{"formula": "CaNdO2", "sg": "I41/amd", "xc": "r²SCAN", "theoretical density [g/cc]": 6.02, "energy above the lowest-energy combination of other phases [meV atom⁻¹]": 99, "density of states at the Fermi energy [per eV per atom]": 0.26}
{"formula": "TaCu16Gd7O32", "sg": "C2", "xc": "r2SCAN+U", "remark": "the magnetic order is undecided", "net magnetization [μB per atom]": 1.1}